DFT results

AgO3Ta (C2/m) was studied in r2SCAN meta-GGA, where its median optical transition energy E_med equals 7.426 eV.

Within r2SCAN meta-GGA, LiNbO3-type GeO3Zn (R3c) is found to have a median optical transition energy E_med of 10.30 eV.

GaNaTe2 (P-4m2) (+0.5% biaxial strain in the (001) plane) was studied in HLE17, where its median optical transition energy E_med equals 4.744 eV.

NaLiRaSnS4 (I-4) was studied in DFT (PBEsol), where its median optical transition energy E_med equals 5.824 eV.